Computed values

CdMnO3 [No. 62]; r²SCAN+U; unit cell volume (20 atoms) 206.0 Å³
Mg2CdZnO4 [No. 6]; AM05; unit cell volume 104.9 Å³; number of formula units Z 1
Y2SiMoO8 [No. 82]; r²SCAN+D3(BJ)-ATM; unit cell volume 276.8 Å³; number of formula units Z 2
Sn5Si9 [No. 160]; DFT-PBE; unit cell volume (hexagonal axes) 1078 Å³; number of formula units Z 3
PbLa3Sb4Se4S8 [No. 1]; r²SCAN+rVV10; unit cell volume (20 atoms) 513.0 Å³
In2AlN3 [No. 8]; DFT-PBEsol; unit cell volume (Z = 4) 328.2 Å³; volume per atom 13.68 Å³
Zn2SSe [No. 160]; Stillinger-Weber (force field); unit cell volume (hexagonal axes) 257.1 Å³; number of atoms in the cell 12; volume per atom 21.43 Å³
C3H6S4 [No. 14]; r²SCAN+rVV10; unit cell volume (52 atoms) 623.5 Å³
Sc6As3TeSe2 [No. 12]; PET-MAD-S 1.6 (machine-learned potential); unit cell volume 512.0 Å³; number of atoms in the cell 24; volume per atom 21.33 Å³
SrCuS2 [No. 63]; DFT-PBEsol; unit cell volume (Z = 4) 355.9 Å³; volume per atom 22.24 Å³
OsTe2 [Pnnm]; MACE-MPA-0 (machine-learned potential); unit cell volume (Z = 2) 140.5 Å³; volume per atom 23.42 Å³
BaAgBi [No. 194]; MACE-MPA-0 (machine-learned potential); unit cell volume (6 atoms) 201.9 Å³